Simulation summary

With DFT-r2SCAN, we obtain for tetragonal Pd<sub>2</sub>Pt<sub>2</sub>Ba<sub>2</sub>Sb<sub>3</sub> in I-4m2 a formation energy of -0.9 eV/atom.
With SCAN, we obtain for monoclinic AlInB<sub>2</sub>N<sub>4</sub> in Pm (remark: doubtful: it includes the strain energy of another functional's geometry) a formation energy of -0.7 eV/atom.
With DD-RSH-CAM, we obtain for a Ba-on-Sc antisite (Ba<sub>Sc</sub>) in rhombohedral Sc<sub>4</sub>Ba<sub>3</sub>O<sub>9</sub> in R-3m (direct coordinates 0 0 0.16, Wyckoff symbol 6c) (remark: further charges may be stable) a transition level above valence band (0/-1) of 1.98 eV and a transition level below conduction band (0/-1) of 4.12 eV.
Calculations on monoclinic W<sub>2</sub>CaO<sub>6</sub> in C2/m with r²SCAN+U and HSE06 yield an electronic permittivity of 4.59, an ionic permittivity of 10.5, a refractive index of 2.14, a birefringence of 0.608, a reflectance below the gap of 0.132 and an electronic polarisability of 15.5 Å³ per formula unit.
With DFT-r2SCAN, we obtain for tetragonal ordered Sr<sub>0.25</sub>Ca<sub>0.75</sub>Au in P4/mmm an electrons per atom (filled shells, Au 5d) of 9.9 and a band centre from the Fermi level (filled shells, Au 5d) of -4.70 eV.
With DFT-r2SCAN, we obtain for tetragonal Bi<sub>2</sub>LaO<sub>4</sub>Te in P4/mmm an electrons per atom (filled shells, Te 5p) of 4.4 and a band centre from the Fermi level (filled shells, Te 5p) of -1.23 eV.
With r²SCAN+rVV10, we obtain for Cs3ZnCl5 in I4/mcm a mean Bader basin volume (Cs) of 37.4 Å³, a mean Bader basin volume (Zn) of 12.3 Å³ and a mean Bader basin volume (Cl) of 34.6 Å³.
With DFT-r2SCAN, we obtain for a substitutional Ga impurity at the Ti site (Ga<sub>Ti</sub>) in trigonal TiZrSe<sub>3</sub>Te in P3m1 (1 out of 4) (remark: doubtful: it includes the strain energy of another functional's geometry) a substitution energy of 2.6 eV.
Calculations on hexagonal Sn<sub>2</sub>NiLa<sub>6</sub> in P-62m with DFT-r2SCAN yield a log moment slope with log volume of 4.60 and a hydrostatic bulk modulus of 41.5 GPa.
Calculations on rhombohedral HgCd<sub>3</sub>Sn<sub>4</sub>Se<sub>8</sub> in R3m with HSE06+D3 yield an energy of mixing from SnHgSe2 and SnCdSe2 in the R3m structure of 0.657 meV/atom.
Calculations on a Nb-on-Sr antisite (Nb<sub>Sr</sub>) in hexagonal Nb<sub>2</sub>Sr<sub>4</sub>O<sub>9</sub> in P6<sub>3</sub>/m (2b site (0, 0, 0)) with r²SCAN with HSE06 band edges yield a unpaired electrons (charge +3) of 0.00, a unpaired electrons (charge +2) of 1, a unpaired electrons (charge +1) of 2, a unpaired electrons (charge 0) of 3 and a unpaired electrons (charge -1) of 0.00.
Calculations on Li3Ni3IO8 in R-3m with r²SCAN+U yield a distance to the next valence band of its spin of 0.00 eV.
With DFT-r2SCAN, we obtain for rhombohedral ZnAu<sub>4</sub>Mg<sub>2</sub>Sc in R-3m an absorption of a small sphere in water (400 to 700 nm) of 17 μm²/μm³ and an absorption of a small sphere in water (700 to 1350 nm) of 3.2 μm²/μm³.
With MACE-MPA-0 (machine-learned potential), we obtain for monoclinic SrH<sub>4</sub>O<sub>2</sub>Br<sub>2</sub> in C2/m (remark: doubtful: it relaxed to a cell whose proportions differ from the given one's by over 8%) a formation energy of -1.6 eV/atom. Experiment gives SrH4O2Br2 (phase not stated) a formation enthalpy of -1330 kJ/mol, or -1.53 eV/atom (single crystal).
With r²SCAN + SOC, we obtain for electrons in Ag2CdSiTe4 in I-42m (remark: The undoped crystal's own electrons and holes change the coefficient by 10 μV/K or more up to 10¹⁸ per cm³ at 900 K, and the second set's often at heavier doping and lower temperature too. Those values hang on the gap, and on giving electrons and holes the same relaxation time. r2SCAN usually makes a gap too narrow. HSE06 gives these bands a gap of 0.90 eV) a Seebeck coefficient at 900 K (doping 1e+18 per cm³) of -299 μV/K, a Seebeck coefficient at 900 K (doping 1e+19 per cm³) of -265 μV/K and a Seebeck coefficient at 900 K (doping 1e+20 per cm³) of -157 μV/K.
With DFT-HSE06, we obtain for Ruddlesden–Popper Ti<sub>2</sub>Nd<sub>2</sub>O<sub>5</sub>S<sub>2</sub> an electronic permittivity of 5.65, a refractive index of 2.38, a birefringence of 0.001, a reflectance below the gap of 0.166 and an electronic polarisability of 25.0 Å³ per formula unit.